Computed values

Zr-Ta-Fe compound ZrTaFe2 (space group P4/mmm) / LDA (remark: other calculations of this phase find no net moment) / magnetic moment: 0.95 μB per formula unit
samarium cobalt silicide (SmCoSi) (space group P4/nmm) / r2SCAN (remark: other calculations of this phase find no net moment) / magnetic moment: 6.10 μB per formula unit
scandium silicide (Sc5Si6) (space group Cmcm) / r2SCAN / magnetic moment: 0.00 μB per formula unit
zinc cobalt nickel oxide (ZnCoNiO4) (space group Imma) / HSE06 (remark: another spin order may be lower) / magnetic moment: 1.00 μB per formula unit